With SevenNet-l3i5 (machine-learned potential), we obtain for Pb2ZrSnO6 (space group I4mm) a volume of the unit cell (20 atoms) of 293.8 Å³ and a volume per atom of 14.69 Å³.
Calculations on Bi<sub>2</sub>MoO<sub>6</sub> (space group P2<sub>1</sub>/c) with r2SCAN0 yield a unit-cell volume (Z = 16) of 2169 Å³ and a volume per atom of 15.06 Å³.
With PBEsol, we obtain for TaMoW4 (space group C2/m) a unit cell volume (Z = 2) of 190.9 Å³.
With r²SCAN, we obtain for zinc pyroarsenate (space group P-1) a unit cell volume (Z = 2) of 264.2 Å³.
Calculations on Cs<sub>2</sub>MnF<sub>5</sub> (space group P4/mmm) with PBEsol (remark: not the ground state) yield a cell volume V (Z = 1) of 168.7 Å³.
Calculations on Tl<sub>4</sub>C<sub>3</sub> (space group R-3m) with PBE yield a conventional cell volume (hexagonal axes, 21 atoms) of 431.8 Å³.
With SevenNet-0 (machine-learned potential), we obtain for CoNiCu3 (space group Imm2) a unit cell volume (Z = 2) of 114.4 Å³.
Calculations on Sc<sub>3</sub>VO<sub>6</sub> (space group Ia-3) with r2SCAN+rVV10 yield a unit cell volume (80 atoms) of 913.6 Å³.
With HSEsol, we obtain for Cs2CuSb (space group Cmcm) a conventional cell volume of 636.8 Å³, a number of atoms in the cell of 16 and a volume per atom of 39.80 Å³.
With r²SCAN, we obtain for Ta<sub>4</sub>VSi<sub>3</sub> (space group I4/mcm) a unit cell volume of 484.2 Å³ and a number of formula units Z of 4.
Calculations on Cr5V3O16 (space group C2) with r2SCAN+U yield a cell volume of 466.1 Å³ and a number of formula units Z of 2.
With r2SCAN+U, we obtain for Sr3CaMn2O8 (space group P4mm) a unit cell volume of 174.9 Å³, a number of formula units Z of 1 and a volume per atom of 12.49 Å³.
Calculations on WRuNi<sub>2</sub> (space group I4/mmm) with r²SCAN yield a cell volume of 99.89 Å³ and a number of formula units Z of 2.
Calculations on La<sub>2</sub>MgN (space group Cmcm) with r²SCAN yield a volume of the conventional unit cell of 403.4 Å³ and a number of atoms in the cell of 16.
Calculations on Al<sub>2</sub>VF<sub>9</sub> (space group P-3m1) with r2SCAN+U yield a unit-cell volume of 150.7 Å³ and a number of formula units Z of 1.
With PBE, we obtain for TaWB<sub>2</sub> (space group Amm2) a unit cell volume (8 atoms) of 87.12 Å³.
With PBEsol, we obtain for WNbCo<sub>6</sub> (space group P4/mmm) a volume of the conventional unit cell of 90.68 Å³ and a number of formula units Z of 1.
Calculations on ordered Ta<sub>0.25</sub>Nb<sub>0.75</sub>O<sub>2</sub> (space group Cmmm) with MACE-MPA-0 (machine-learned potential) yield a conventional cell volume (24 atoms) of 292.8 Å³ and a volume per atom of 12.20 Å³.
Calculations on Li<sub>9</sub>Bi<sub>2</sub>Sb (space group Immm) with PET-MAD-S 1.6 (machine-learned potential) yield a cell volume V of 438.7 Å³ and a number of atoms in the cell of 24.
With r²SCAN, we obtain for CaAl<sub>2</sub>Si<sub>2</sub> (space group P-3m1) a cell volume (5 atoms) of 105.3 Å³.
With r²SCAN, we obtain for Pd<sub>12</sub>AgAl<sub>3</sub> (space group P4/mmm) a unit cell volume of 236.0 Å³ and a number of formula units Z of 1.
Calculations on Mg<sub>3</sub>ZnS<sub>4</sub> (space group P3m1) with PW91 yield a unit cell volume of 181.1 Å³ and a number of formula units Z of 1.
With MS-PBEl, we obtain for AlCoRhNi (space group Pmmm) a unit cell volume of 49.28 Å³ and a number of atoms in the cell of 4.
Calculations on YAl<sub>5</sub>As<sub>5</sub>Se (space group P1) with PBEsol yield a unit-cell volume (Z = 1) of 231.0 Å³ and a volume per atom of 19.25 Å³.
With PET-MAD-S 1.6 (machine-learned potential), we obtain for CaAs<sub>2</sub>O<sub>6</sub> (space group C2/m) a conventional cell volume of 262.1 Å³, a number of atoms in the cell of 18 and a volume per atom of 14.56 Å³.
Calculations on Pu<sub>2</sub>Pt<sub>2</sub>In (space group P4/mbm) with HSE06 (remark: not the ground state) yield a cell volume of 231.7 Å³, a number of atoms in the cell of 10 and a volume per atom of 23.17 Å³.
With r2SCAN+rVV10, we obtain for Na3Tl2NbSe6 (space group C2/m) a unit-cell volume (Z = 2) of 587.0 Å³.
Calculations on EuNi<sub>2</sub>Ge<sub>2</sub> (space group I4/mmm) with PBE yield a cell volume V (Z = 2) of 172.0 Å³.
Calculations on Ta<sub>7</sub>Cu<sub>6</sub> (space group R-3m) with r²SCAN yield a unit cell volume (hexagonal axes, 39 atoms) of 582.8 Å³.
Calculations on As<sub>2</sub>Sb<sub>2</sub>SeTe<sub>5</sub> (space group Cm) with PET-OMAD-S (machine-learned potential) yield a unit cell volume (20 atoms) of 565.9 Å³.
Calculations on YbAg<sub>4</sub> (space group I4/m) with PBE yield a unit-cell volume (Z = 2) of 200.7 Å³.
Calculations on HfAgZn (space group P-6m2) with PBEsol yield a volume of the unit cell (3 atoms) of 50.95 Å³ and a volume per atom of 16.98 Å³.